First-principles data

DFT (PBEsol) predicts that Ga2AlPAs2 (Imm2) has a cell volume (Z = 2) of 262.8 Å³.

PET-OMAD-S+D3(BJ) (machine-learned potential) predicts that BiSb3Te6 (Cm) has a cell volume (20 atoms) of 601.9 Å³.

SevenNet-0 (machine-learned potential) gives In2Al3Ga3P6Sb2 (Cm) a cell volume (32 atoms) of 773.2 Å³ and a volume per atom of 24.16 Å³.

DFT (r2SCAN) predicts that Ba3ScN3 (Pnma) has a cell volume of 609.3 Å³ and a number of atoms in the cell of 28.